Within r2SCAN with HSE06 band edges, F on O's site in Sr2MgWO6 in I4/m (site 8h at 0.22 0.29 0, in the growth that favours it most) (remark: further charges may be stable) is found to have a formation energy E_f of the defect with charge +1 for a Fermi level at the top of the valence band of -2.78 eV and a formation energy E_f of the defect with charge 0 for a Fermi level at the top of the valence band of 0.89 eV.
Pd₂CuIn intermetallic in P4/mmm was studied in DFT-r2SCAN, where its optical reflectivity at a wavelength of 589 nm equals 61.32 %, its real refractive index (589 nm) equals 2.250, its extinction coefficient k at 589 nm equals 3.564, its real refractive index (193 nm) equals 1.367 and its extinction coefficient k at 193 nm equals 1.589.
SbSiSe₃ in R3̄ was studied in HSE06 with spin–orbit coupling, where its thermopower S (undoped, a direction, 600 K) equals -569 μV/K, its thermopower S (undoped, a direction, 900 K) equals -340 μV/K, its c-axis Seebeck coefficient αc (undoped, T = 600 K) equals 314 μV/K and its c-axis Seebeck coefficient αc (undoped, T = 900 K) equals 284 μV/K.
Within DFT-HSE06, the Cuᵢ defect in Li₄SeO₅ in C2/c (remark: further charges may be stable) is found to have a charge-state transition level (−1/+1) referenced to the VBM of 3.65 eV and a charge-state transition level (−1/+1) under the CBM of 1.16 eV.
Within DFT-PBEsol, a (112̄0)-oriented surface of La₂FeSnO₆ (lanthanum iron tin oxide) in R3̄ (8.7 Å thick layer) (remark: not the ground state; doubtful: the cell's symmetry or starting geometry may have kept it from a lower structure) is found to have a vacuum work function of 4.13 eV.
Within DFT-r2SCAN, BaAgIn2Ga in I4mm (remark: metallic, and in good metals electrons carry most of the heat) is found to have a bulk-to-shear modulus ratio of 1.75, a longitudinal sound velocity of 3.57 km/s, a shear-wave speed cs of 2.03 km/s, a mean sound velocity vm of 2.26 km/s, a Debye temperature of 227 K and a glass limit of κ_lat of 0.48 W/m·K.
Positive charge carriers (holes) in bromellite (beryllium monoxide) was studied in HSE06 with spin–orbit coupling, where its peak relaxation-time-normalized power factor at 300 K equals 16 ×10¹⁰ W/(m K² s), its peak relaxation-time-normalized power factor at 600 K equals 44 ×10¹⁰ W/(m K² s) and its peak relaxation-time-normalized power factor at 900 K equals 70 ×10¹⁰ W/(m K² s).
C₁₂H₁₆ClN₅O₂S in P1̄ was studied in r2SCAN+rVV10 shifted to the HSE06 gap, where its photon energy at which the direct absorption coefficient reaches 1 μm⁻¹ equals 3.64 eV, its calculated absorption onset relative to the band gap equals 0.02 eV, its photon energy at which the direct absorption coefficient reaches 10 μm⁻¹ equals 3.64 eV, its direct absorption coefficient at 589 nm equals 0.00 per μm and its ideal solar cell efficiency η (thickness L = 0.5 μm, direct absorption) equals 0.5 %.
Within DFT-r2SCAN, A15 V3Si in Pm-3n is found to have a lightness (L*) of 81, a CIELAB a* (+ red, − green) of 1 and a CIELAB b* of 0.00.
SnAg₂SrS₃Se in P1 (-0.75% strain applied along the [010] axis) was studied in DFT-PBEsol, where its calculated bandgap equals 0.00 eV.
LiBrO₄·3H₂O in P6₃mc was studied in DFT-r2SCAN (remark: signs depend on the cell's orientation), where its d31 coefficient for second-harmonic generation equals -0.83 pm/V and its d33 coefficient for second-harmonic generation equals 0.26 pm/V.
N₂Se₃O in Cc was studied in rVV10 (remark: doubtful: two programs disagree under rVV10), where its volume per atom equals 19.7 Å^3/atom.
YZr3 in Cmcm was studied in DFT-r2SCAN, where its shear modulus G equals 42.8 GPa, its Young modulus equals 108 GPa, its Poisson ratio (ν) equals 0.27, its crystallographic density Dx equals 5.94 g/cm^3, its bulk modulus −V(∂P/∂V) equals 77.6 GPa and its universal elastic anisotropy index equals 0.07.
BaMnF₅ (barium manganese fluoride) in P2₁2₁2₁ was studied in r2SCAN+U, where its magnitude of the Mn quadrupole coupling constant equals 44.8 MHz and its highest zero-field quadrupole resonance frequency of the Mn nuclei equals 13.2 MHz.
Within DFT-r2SCAN, NaSm₂IrO₆ (sodium samarium iridium oxide) in P2₁/c is found to have an average volume of sodium atoms by Bader partitioning of 6.9 Å³, an average volume of samarium atoms by Bader partitioning of 15.2 Å³, an average volume of iridium atoms by Bader partitioning of 11.0 Å³ and an average volume of oxygen atoms by Bader partitioning of 13.0 Å³.
NbIr₂Pt intermetallic in P4/mmm was studied in DFT-r2SCAN, where its mean Bader effective charge QB of Nb equals 1.68 e, its mean Bader effective charge QB of Ir equals -0.53 e and its mean Bader effective charge QB of Pt equals -0.63 e.
Within r2SCAN+U, NiCr2O4 in Ima2 (at 600 K) is found to have a frequency at which the normalised accumulated lattice thermal conductivity for 100 nm crystallites reaches 50% of 119 cm⁻¹ and a frequency at which the normalised accumulated lattice thermal conductivity for 100 nm crystallites reaches 90% of 315 cm⁻¹.
Ta4CoNi in I422 was studied in DFT-r2SCAN, where its (ρλ)_max (worst transport axis) equals 12.3 ×10⁻¹⁶ Ω m².
Within r2SCAN+rVV10, C4H8F2O6Pb2S2 in C2/c is found to have a n(Pb 6s) per atom summed over filled states of 1.9, an occupied Pb 6s band centre relative to the VBM of -4.59 eV, a n(Pb 6p) per atom summed over filled states of 0.8, an occupied Pb 6p band centre relative to the VBM of -3.91 eV, a n(H 1s) per atom summed over filled states of 0.7 and an occupied H 1s band centre relative to the VBM of -4.83 eV.
Within DFT-r2SCAN, Sc₆MoBi₂ intermetallic in P6̄2m (remark: metallic, and in good metals electrons carry most of the heat) is found to have a bulk-to-shear modulus ratio of 1.60, a longitudinal sound velocity of 4.59 km/s, a shear-wave speed cs of 2.68 km/s, a mean sound velocity vm of 2.97 km/s, a Debye temperature of 308 K and a glass limit of κ_lat of 0.67 W/m·K.
Within DFT-HSE06, a (110)-oriented surface of wurtzite-stannite MnCu₂GeSe₄ (MnSe-terminated, with CuSe beneath, from the bulk band edges) is found to have a surface ionization potential (IP) of 5.58 eV.
Within DFT-HSE06, the V(B)–N(B) pair in hexagonal boron nitride (remark: N_B–v_B(+3) can rearrange into a lower defect; a lower state of N_B–v_B(+3) may be missing; N_B–v_B(+3) may not be converged; shallow levels aren't counted) is found to have a maximum stable defect charge q of 3 e.
Ge3TeSe2 in P3m1 was studied in r2SCAN+rVV10, where its E_f equals -0.13 eV per atom.
Within DFT-r2SCAN, the (10-11) surface of SrPd5 in P6/mmm (ending in half a plane of Pd over Pd and Pd) is found to have a vacuum work function of 4.44 eV.
Eu₂Os₃B₅ (europium osmium boride) in C2 was studied in DFT-r2SCAN, where its elastic constant C46 equals 0.3 GPa.
BaSr₃Ag intermetallic in Pm3̄m was studied in DFT-r2SCAN, where its average interband dielectric loss factor ε″ over the 800–2500 nm band equals 24.
Within DFT-r2SCAN, WRhPt₄ intermetallic in Pmmm is found to have a (ρλ)_max (worst transport axis) of 25.1 ×10⁻¹⁶ Ω m² and a transport spin polarization of 8 %.
PbSrBr₃Cl in Pmm2 was studied in DFT-r2SCAN, where its crystallographic density Dx equals 4.842 g/cm^3, its average nearest-neighbour interatomic distance equals 3.055 Å, its lattice parameter a equals 5.039 Å, its length of lattice vector b equals 5.283 Å, its cell length c equals 7.343 Å and its mean nearest-neighbour (NN) distance of chlorine for a coordination number of 4 equals 3.156 Å.
CdNiPuO₆ (cadmium nickel plutonium oxide) in C2/c was studied in r2SCAN+U shifted to the HSE06 gap, where its n at 589 nm along the indicatrix axis 16° from the crystallographic c axis equals 2.40, its refractive index at 589 nm in a direction 18° from the a axis equals 2.70 and its refractive index along the b axis at 589 nm equals 2.88.
Within r2SCAN+rVV10, VPS4 in P-1 is found to have a Néel point of 20 K, a magnetic transition temperature from mean-field theory (MFT) of 71 K, a Curie-Weiss temperature θCW of 48 K, a bandwidth of the spin-wave dispersion of 40 meV, a speed of the fastest magnons of 3.4 km/s and a spin-wave velocity along the slowest direction of 0.29 km/s.
Within r2SCAN with HSE06 band edges, the Cr₃Si/Si(001) interface, with segregated Se (remark: this method failed its lab check) is found to have a barrier height ΦBn of 0.43 eV and a barrier height ΦBp of 0.69 eV.
Within DFT-PBEsol, Co5Ni7 in C2/m is found to have a crystallographic density Dx of 9.394 g/cm^3, an average nearest-neighbour interatomic distance of 2.436 Å, a lattice parameter a of 10.41 Å, a length of lattice vector b of 3.469 Å, a cell length c of 6.907 Å and an angle between the a and c axes of the conventional cell of 90.14 °.